Computed values

## SrAl2O4 (P6322)
DFT-r2SCAN results
unit cell volume (14 atoms): 195.6 Å³

## AgCoV₄ (P4/mmm, tetragonal)
DFT-HSE06 results
unit cell volume (Z = 1): 79.17 Å³
volume per atom: 13.20 Å³

## ZrTe2 (P-3m1)
PBE+D3(BJ) results
unit cell volume (Z = 1): 85.07 Å³

## Ba2ZnSeO6 (Fm-3m)
DFT-r2SCAN results
unit cell volume: 507.9 Å³
number of formula units Z: 4
volume per atom: 12.70 Å³

## Nb3S2 (I4/mmm)
r2SCAN+rVV10 results
unit cell volume (10 atoms): 172.3 Å³

## VTaCs₂N₄ (I-4, tetragonal)
r2SCAN+rVV10 results
unit cell volume: 312.0 Å³
number of formula units Z: 2
volume per atom: 19.50 Å³

## Ga₃Rh₈Mn₄Ge (R-3m, rhombohedral)
DFT-r2SCAN results
unit cell volume (hexagonal axes): 655.2 Å³
number of atoms in the cell: 48

## AlMoLi₂ (P4/nmm, tetragonal)
DFT-r2SCAN results
unit cell volume: 138.6 Å³
number of formula units Z: 2

## GeV2Se5 (P-1)
r2SCAN+rVV10 results
unit cell volume: 716.2 Å³
number of formula units Z: 4

## wurtzite MgTe (P6₃mc, hexagonal)
BEEF-vdW results
unit cell volume (4 atoms): 140.3 Å³
volume per atom: 35.08 Å³

## WTiTe₄ (Pmn2₁, orthorhombic)
r2SCAN+rVV10 results
unit cell volume (Z = 2): 310.7 Å³

## Co₂MoHfSi₂ (Pmn2₁, orthorhombic)
SevenNet-l3i5 (machine-learned potential) results
unit cell volume (12 atoms): 161.5 Å³

## Ti₄PN₂S (P-6m2, hexagonal)
optB88-vdW results
unit cell volume (Z = 1): 97.92 Å³
volume per atom: 12.24 Å³

## FeYGe₃ (Cmmm, orthorhombic)
DFT-r2SCAN results
unit cell volume (20 atoms): 372.0 Å³

## MnNb (R-3m, rhombohedral)
DFT-PBE results
unit cell volume (hexagonal axes): 89.48 Å³
number of formula units Z: 3

## BeZn₃MgSe₅ (P3m1, trigonal)
DFT-r2SCAN results
unit cell volume: 217.2 Å³
number of atoms in the cell: 10